Computed values

TiTaGe2 (P4/mmm) by DFT (PBEsol) (remark: doubtful) -> average electron speed at the Fermi level 4.101 10⁵ m/s
Li1 O4 Rb2 V1 (#9) by r2SCAN+rVV10 -> ΔEf -2.4 eV atom⁻¹